First-principles data

[PBEsol+DMFT] MnFe2Al3 in P4/mmm: highest long-lived on-site d-electron moment in the paramagnetic (PM) phase = 2.136 Bohr magnetons, max. d-shell μ_inst = 2.665 Bohr magnetons
[r²SCAN+rVV10] RhSeF in C2/m: V_zz(Rh) = -1.31 ×10²¹ V/m², η_Q(Rh) = 0.99, V_zz(Se) = -12.1 ×10²¹ V/m², η_Q(Se) = 0.62, V_zz(F) = -5.17 ×10²¹ V/m², η_Q(F) = 0.51
[r2SCAN] La3Ni2In3 in P-62m: interband contribution to ε_2 at 3 eV = 14, interband contribution to ε_2 at 5 eV = 5.5
[r²SCAN+rVV10 shifted to the HSE06 gap] triclinic C14H14N2O in P-1: refractive index (589 nm, nearly ⊥ bc plane) = 1.57, refractive index for 589 nm light polarised at an angle of 40° to the b-axis = 2.06, index of refraction at 589 nm for light polarized 48° from the c-axis = 2.26
[optB86b-vdW] triclinic Po3Se2S4 in P1 (remark: doubtful: it includes the strain energy of another functional's geometry): mixing energy relative to PoSe2 and PoS2 in the C2/m structure = 7.779 meV atom⁻¹
[r2SCAN] rhombohedral Pd15P2 in R-3: unscreened free-electron (Drude) plasma energy = 3.12 eV, lowest bare plasma energy over all polarisations = 3.01 eV, plasmonic figure of merit −ε′/ε″ at 633 nm = 0.40, solar absorptance of an opaque sample = 37 %, luminous transmittance of a 10 nm thick film = 23 %, bandwidth of hyperbolic dispersion = 0.00 eV
[r2SCAN] orthorhombic FeMnB in Pnma: manganese 3d occupation number per atom = 5.7, barycentre of the filled part of the Mn 3d band referenced to the Fermi energy = -2.30 eV, iron 3d occupation number per atom = 6.8, barycentre of the filled part of the Fe 3d band referenced to the Fermi energy = -2.49 eV, boron 2p occupation number per atom = 2.8, barycentre of the filled part of the B 2p band referenced to the Fermi energy = -4.01 eV
[r²SCAN+rVV10] Fm-3m strontium fluoride (111) grown on Fm-3m potassium hexachloropalladate(IV) (111): work of separation = 0.367 J/m2, d_min (film–substrate) = 2.55 angstrom, interface dipole barrier = 0.384 eV
[HSE06] Bi4Ge3O12 in I-43d: calculated smallest valence-to-conduction band separation at the same k-point = 4.99 eV, bandgap calculated with spin–orbit coupling (SOC) = 4.47 eV, calculated direct gap E_g,dir with spin-orbit coupling included = 4.52 eV; vs measured: band gap 4.1 eV (eulytite, 298 K, approximate value)
[r²SCAN+rVV10] rhombohedral VNb3Se8 in R3m: volume = 22.1 Å³/atom
[PBEsol] orthorhombic Au5Pt5Ba2 in Pmmm: electronic density of states near the Fermi level (within about 0.4 eV) = 0.475 states/eV per atom, Voigt–Reuss–Hill shear modulus = 55.91 GPa, E_Hill = 148.0 GPa, VRH Poisson's ratio = 0.323
[r²SCAN+rVV10] SrPt2Bi2 in P4/nmm: platinum 5d occupation number per atom = 9.2, barycentre of the filled part of the Pt 5d band referenced to the Fermi energy = -3.18 eV, bismuth 6s occupation number per atom = 1.8, barycentre of the filled part of the Bi 6s band referenced to the Fermi energy = -11.36 eV, bismuth 6p occupation number per atom = 3.5, barycentre of the filled part of the Bi 6p band referenced to the Fermi energy = -3.61 eV
[HSE06] tetragonal UNTe in P4/nmm: calculated electronic band gap = 0.00 eV
[r²SCAN+rVV10] I4/mcm Hf2Ge (101) grown on 4H silicon carbide (11-20): d_min (film–substrate) = 2.10 angstrom, interface dipole barrier = -1.38 eV
[r2SCAN] MgIn6Bi in C2/m: worst-axis resistivity scaling figure of merit ρ_0 × λ = 27.5 ×10⁻¹⁶ Ω m²
[r²SCAN+rVV10] melt-quenched amorphous Sn20.8Ga12.5In2.5O64.2 (remark: a learned potential made the glass; this method failed its lab check; its conductivities tend to be low): Allen-Feldman thermal conductivity at 100 K = 0.441 W m⁻¹ K⁻¹, Allen-Feldman thermal conductivity at 150 K = 0.596 W m⁻¹ K⁻¹, Allen-Feldman thermal conductivity at 200 K = 0.704 W m⁻¹ K⁻¹, Allen-Feldman thermal conductivity at 250 K = 0.779 W m⁻¹ K⁻¹, Allen-Feldman thermal conductivity at 400 K = 0.899 W m⁻¹ K⁻¹, Allen-Feldman thermal conductivity at 500 K = 0.936 W m⁻¹ K⁻¹
[r2SCAN] orthorhombic HgAuMg4 in Pmc21: ΔH_f = -0.38 eV atom⁻¹
[PBEsol] Ni6Fe5Ge, (001)-oriented film, approximately 10 Å thick, indexed in the ordered unit cell, with Cr on the outermost Fe sites: electronic density of states near the Fermi level (within about 0.2 eV) = 1.137 states/eV per atom, electron spin polarization in an energy window around E_F = 19.59 %, maximum spin magnetic moment on a single atom = 3.230 Bohr magnetons
[r2SCAN] cubic WV2Ti in F-43m: Ti 3d PDOS at E_F (states/eV/Ti atom) = 0.73, V 3d PDOS at E_F (states/eV/V atom) = 0.81, W 5d PDOS at E_F (states/eV/W atom) = 0.59
[TM] tetragonal PbAg2SrS4 in I-42m, uniaxial [100] strain of -0.75%: calculated electronic band gap = 0.00 eV
[LDA] Ba3La in Pmm2: calculated electronic band gap = 0.00 eV
[r²SCAN+U] monoclinic SnFeBi2O6 in P21/c: d(log moment)/d(log volume) = 0.01, bulk modulus of elasticity = 146 GPa
[r2SCAN] tetragonal Co4Ti3Sc in P4/mmm: ΔH_f = -0.38 eV atom⁻¹
[r²SCAN+U shifted to the HSE06 gap] trigonal MnNiZnF6 in P-31c: refractive index at 589 nm (E ⊥ c) = 1.55, refractive index n_c at 589 nm = 1.53